Calculated properties

Calculations on GaS (space group P-62c) with rev-vdW-DF2 yield a net magnetic moment of 0.00 μB per formula unit. With DFT-PBE, we obtain for FeNi2Sn (space group Fm-3m) a magnetic moment of 3.29 μB/formula unit. Calculations on Al2O3 (space group P6_3/mmc) with DFT (r2SCAN) yield a total magnetic moment per formula unit of 0.00 μB. Calculations on MnAl (space group Pm-3m) with DFT (LDA) (remark: another spin order may be lower) yield a total spin moment of 1.76 μB per formula unit. With DFT (r2SCAN), we obtain for Hf2N3Rb (space group P-3m1) a net magnetic moment of 0.00 μB per formula unit. With DFT-PBE, we obtain for FeLi2N (space group P6/mmm) a total spin moment per formula unit of 0.00 μB. With DFT (r2SCAN), we obtain for O4PbZr (space group P2_1) a net moment of 0.00 μB/formula unit. With r2SCAN+rVV10, we obtain for BaCl6Cu2 (space group P2_1) a net moment per formula unit of 0.00 μB. With DFT (r2SCAN), we obtain for Pt7Ru (space group Fm-3m) a magnetic moment per formula unit of 0.00 μB. With r2SCAN+rVV10, we obtain for LiSc2SrZn6 (space group R3m) a magnetic moment of 0.00 μB per formula unit. With DFT (r2SCAN), we obtain for GaNbO2 (space group Pm) a net magnetic moment of 0.00 μB/formula unit. With r2SCAN+U, we obtain for LiO4VZn (space group R3) a net moment of 0.00 μB/formula unit. With DFT (r2SCAN), we obtain for Bi3LaSnTi3 (space group Fmmm) a magnetic moment of 0.00 μB/formula unit. With DFT (r2SCAN), we obtain for CdCsH3 (space group Pnma) a total spin moment of 0.00 μB/formula unit. With DFT (r2SCAN), we obtain for Ag2BaS4Si (space group I-42m) a magnetic moment of 0.00 μB/formula unit. With DFT-PBEsol, we obtain for LaYCo4Au4As4 (space group Pm) (remark: another spin order may be lower) a net moment of 1.15 μB/formula unit.